DFT results

HfSnSe3 (space group R-3); HSE; computed bandgap energy: 1.00 eV